{"formula": "Mg14ZnFeO16", "sg": "P4/mmm, no. 123", "xc": "r²SCAN+U", "rms displacement of O along c at 298 K [Å]": 0.064, "root mean square atomic displacement (O, ⊥ c, 298 K) [Å]": 0.064}
{"formula": "PtCr2O6", "sg": "Pnnm, no. 58", "xc": "r²SCAN+U", "rms vibrational amplitude of Pt in the a direction at 298 K [Å]": 0.057, "square root of the b-axis mean-square displacement of Pt at 298 K [Å]": 0.044, "rms displacement of Pt along c at 298 K [Å]": 0.049, "rms vibrational amplitude of Cr in the a direction at 298 K [Å]": 0.061, "square root of the b-axis mean-square displacement of Cr at 298 K [Å]": 0.054, "rms displacement of Cr along c at 298 K [Å]": 0.055}
{"formula": "BaMn3(P2O7)2", "sg": "P2_1/c, no. 14", "xc": "r²SCAN+U", "rms vibrational amplitude of Ba in the a direction at 298 K [Å]": 0.085, "square root of the b-axis mean-square displacement of Ba at 298 K [Å]": 0.106, "rms displacement of Ba along c at 298 K [Å]": 0.084, "rms vibrational amplitude of Mn in the a direction at 298 K [Å]": 0.083, "square root of the b-axis mean-square displacement of Mn at 298 K [Å]": 0.088, "rms displacement of Mn along c at 298 K [Å]": 0.085}
{"formula": "NASICON-type MgTi4(PO4)6", "xc": "r2SCAN meta-GGA", "rms displacement of O along c at 298 K [Å]": 0.097, "root mean square atomic displacement (O, ⊥ c, 298 K) [Å]": 0.097}